LiBF4 (lithium tetrafluoroborate) (I-42m, no. 121) / r2SCAN0 / magnetic moment: 0.00 μB/formula unit
Ge2SiO6 (Pmc21) / r2SCAN+rVV10 / net moment per formula unit: 0.00 μB
CuNiCoF6 (C2/c) / r2SCAN+U / total magnetic moment per formula unit: 4.00 μB
Cl4MnZn (Fdd2, no. 43) / r2SCAN+U / total magnetic moment: 0.00 μB per formula unit
alpha-manganese sulfide (Fm-3m, no. 225) / PBE0 (remark: in its own antiferromagnetic order) / net moment per formula unit: 0.00 μB
BMnZn (Cmmm, no. 65) / HSE06 (remark: doubtful: it relaxed to a cell whose proportions differ from the given one's by over 8%; another spin order may be lower) / magnetic moment: 3.33 μB per formula unit
Ce3IrI3 (I4132) / r2SCAN / total spin moment: 2.50 μB per formula unit
spinel cadmium chromium selenide (Fd-3m, no. 227) / optB88-vdW / net magnetic moment: 6.00 μB per formula unit
In3LiSr4 (R-3m, no. 166) / r2SCAN+rVV10 / net moment per formula unit: 0.00 μB
DyO3PdRb (Imm2, no. 44) / PBEsol (remark: another spin order may be lower) / magnetic moment: 5.00 μB/formula unit
AlNi6Pd (P4/mmm, no. 123) / PBEsol / net magnetic moment: 2.37 μB per formula unit
lacunar spinel GaNb4S8 / r2SCAN+D4 / magnetic moment: 0.00 μB per formula unit